First-principles data

According to r2SCAN, manganese aluminum germanide (Pnma, orthorhombic) has a unit-cell volume of 173.8 Å³ and a number of atoms in the cell of 12.
According to r2SCAN, In4GaAs3Sb2 (Imm2, orthorhombic) has a unit-cell volume of 486.7 Å³ and a number of formula units Z of 2.
At the revTPSS level, ZrOs (Pm-3m, cubic) shows a unit-cell volume of 34.43 Å³ and a number of formula units Z of 1.
At the HSEsol level, CuGa4AlTe8 (P-42m, tetragonal) shows a unit-cell volume (14 atoms) of 409.6 Å³.
At the r²SCAN+rVV10 level, NaY2Te4 (R-3m, rhombohedral) shows a unit-cell volume (hexagonal axes) of 687.5 Å³ and a number of atoms in the cell of 21.
At the r2SCAN level, CuBS2 (Pna21, orthorhombic) shows a unit-cell volume of 225.8 Å³ and a number of atoms in the cell of 16.
At the PBE level, LiBaPdGe (P21/m) shows a unit-cell volume of 198.7 Å³ and a number of atoms in the cell of 8.
At the MACE-MPA-0 (machine-learned potential) level, SnZn3Zr4O12 (Im-3) shows a unit-cell volume (40 atoms) of 502.2 Å³.
According to OFR2, Zr2AuCu (P4/mmm, tetragonal) has a unit-cell volume (Z = 1) of 72.83 Å³.
According to r2SCAN, TbErW2N6 (C2/c) has a unit-cell volume of 592.4 Å³ and a number of formula units Z of 4.
According to PBEsol, Dion–Jacobson layered perovskite CsLaNb2O7 has a unit-cell volume of 169.9 Å³ and a number of atoms in the cell of 11.
At the PBEsol level, MgCdSi2As4 (Ama2, orthorhombic) shows a unit-cell volume (32 atoms) of 767.3 Å³.
According to PET-MAD-S 1.6+D3(BJ) (machine-learned potential), rock-salt BaS (Fm-3m) has a unit-cell volume (Z = 4) of 260.6 Å³ and a volume per atom of 32.58 Å³.
According to r²SCAN+rVV10, Sc2LaNi (P4mm, tetragonal) has a unit-cell volume of 92.74 Å³ and a number of atoms in the cell of 4.
According to r2SCAN, InCu7O4 (C2/m, monoclinic) has a unit-cell volume (24 atoms) of 341.5 Å³.
According to MACE-MPA-0 (machine-learned potential), Mo2HfTiO8 (Immm, orthorhombic) has a unit-cell volume of 289.4 Å³ and a number of formula units Z of 2.
At the MACE-MPA-0 (machine-learned potential) level, CoAg2Cu2 (R3m, rhombohedral) shows a unit-cell volume (hexagonal axes) of 216.1 Å³ and a number of formula units Z of 3.
According to SCAN+rVV10, BaSr2CaO4 (Cmmm, orthorhombic) has a unit-cell volume of 273.5 Å³ and a number of formula units Z of 2.
According to revTPSS, Li2TaNbO6 (Amm2, orthorhombic) has a unit-cell volume of 286.1 Å³ and a number of atoms in the cell of 20.
According to r²SCAN+rVV10, YTi2Co3 (P4/mmm, tetragonal) has a unit-cell volume (Z = 1) of 86.35 Å³.
According to PBEsol, Fe5Co5PtNi (Imm2, orthorhombic) has a unit-cell volume (24 atoms) of 271.5 Å³.
At the LDA level, Hg3SeTe2 (C222, orthorhombic) shows a unit-cell volume of 335.5 Å³, a number of formula units Z of 2 and a volume per atom of 27.96 Å³.
According to r2SCAN, Rb2PtH4 (I4/mmm, tetragonal) has a unit-cell volume of 292.0 Å³, a number of formula units Z of 2 and a volume per atom of 20.86 Å³.
According to r2SCAN, Ti2MoSi (Ama2, orthorhombic) has a unit-cell volume of 239.7 Å³, a number of atoms in the cell of 16 and a volume per atom of 14.98 Å³.
At the r2SCAN level, calcium ferrite-type CaAl2O4 (Pnma, orthorhombic) shows a unit-cell volume of 263.2 Å³ and a number of atoms in the cell of 28.
According to r²SCAN+rVV10, Tl2Mo2TeO9 (C2/c, monoclinic) has a unit-cell volume of 1760 Å³ and a number of atoms in the cell of 112.
At the r²SCANh level, Ba2LaTaO6 (C2/m, monoclinic) shows a unit-cell volume of 322.2 Å³ and a number of atoms in the cell of 20.
According to LDA, Li2I3 (R-3c, rhombohedral) has a unit-cell volume (hexagonal axes) of 825.1 Å³ and a number of atoms in the cell of 30.
At the PBEsol level, Ni4Sn3Sb (C2/c, monoclinic) shows a unit-cell volume (32 atoms) of 535.3 Å³.
At the PBEsol level, VRu2MoN4 (P-3m1, trigonal) shows a unit-cell volume of 75.51 Å³ and a number of formula units Z of 1.
At the r2SCAN level, MnCoGa (P3m1) shows a unit-cell volume (6 atoms) of 73.98 Å³ and a volume per atom of 12.33 Å³.
At the HSE06 level, SnPbSi2CGe3 (Cm, monoclinic) shows a unit-cell volume (16 atoms) of 351.3 Å³.